Calculated properties

Ba4CaSn3O12 (Im-3m)
functional: r2SCAN
N(EF) with SOC: 0.50 per eV per atom

Sc6In2N (Fm-3m), +3% biaxial strain in the (111) plane, other dimensions held
functional: r²SCAN-L
theoretical electronic band gap: 0.00 eV

CaAuBi (R3m)
functional: r²SCAN+rVV10
ε2^inter(0.5 eV): 11
ε2^inter(0.75 eV): 15
ε2^inter(1 eV): 19
ε2^inter(1.25 eV): 18
ε2^inter(1.5 eV): 17
ε2^inter(2 eV): 17

B-type scandium oxide, S_O center, site 2a at 0 0 0
functional: r²SCAN with HSE06 band edges
remark: further charges may be stable
E(4+/2+) - E_VBM: 0.67 eV
E_CBM - E(4+/2+): 4.56 eV
E(2+/0) - E_VBM: 1.20 eV
E_CBM - E(2+/0): 4.03 eV

Ag3Sc3TiS8 (R-3m), electrons
functional: HSE06 + spin-orbit coupling
600 K Seebeck coefficient when doped to 1e+18 carriers per cubic centimeter: -777 μV K⁻¹
600 K Seebeck coefficient when doped to 1e+19 carriers per cubic centimeter: -579 μV K⁻¹
600 K Seebeck coefficient when doped to 1e+20 carriers per cubic centimeter: -381 μV K⁻¹
600 K Seebeck coefficient when doped to 1e+21 carriers per cubic centimeter: -185 μV K⁻¹

TiNb3C4 (Cmmm)
functional: r2SCAN
λ at the reflectance dip: 500 nm
reflectance R(λ_dip): 34 %

TiAuAl(110) surface (F-43m), 10.7 Å film
functional: LDA
remark: doubtful: it includes the strain energy of another functional's geometry
surface energy γ: 2.19 J/m²

SbTlF6 (R-3)
functional: HSEsol
theoretical electronic band gap: 5.53 eV